First-principles data

MnCoZn2 (space group I4/mmm, #139) | mBEEF | magnetic moment 1.23 Bohr magnetons per atom
Al2BN3 (space group R3m, #160) | DFT-r2SCAN | magnetic moment 0.00 Bohr magnetons per atom
Na5InS4 (space group P21/m, #11) | r2SCAN+rVV10 | magnetic moment 0.00 Bohr magnetons per atom
Bi3GaSe6 (space group P21/m, #11) | r2SCAN+rVV10 | magnetic moment 0.00 Bohr magnetons per atom
CaCoSi2O6 pyroxene | r2SCAN+U | magnetic moment 0.00 Bohr magnetons per atom
AgCd3InS5 (space group P1, #1) | r2SCAN+rVV10 | magnetic moment 0.00 Bohr magnetons per atom
Y3TiAl2O9 (space group P-3m1, #164) | DFT-PBEsol | magnetic moment 0.03 Bohr magnetons per atom
Ba8Sr2In (space group P-1, #2) | DFT-r2SCAN | magnetic moment 0.00 Bohr magnetons per atom
RuZn (space group Pm-3m, #221) | DFT-r2SCAN | magnetic moment 0.58 Bohr magnetons per atom
Sr8As2P3 (space group Cmmm, #65) | r2SCAN+rVV10 | magnetic moment 0.06 Bohr magnetons per atom
IrSCl (space group P63mc, #186) | vdW-DF-cx | magnetic moment 0.00 Bohr magnetons per atom
PbZnMnF6 (space group P-31c) | r2SCAN+U | magnetic moment 0.56 Bohr magnetons per atom